[r²SCAN+rVV10] orthorhombic zinc germanium nitride: shear modulus = 103 GPa, Young's modulus = 262 GPa